DFT results

Task: estimate the r2SCAN with HSE06 band edges result for interstitial Ba in BaHfF6 in Cmme (in the growth that favours it most) (remark: further charges may be stable).
Answer: formation energy at the VBM for charge state +2 -8.80 eV and formation energy at the VBM for charge state 0 6.77 eV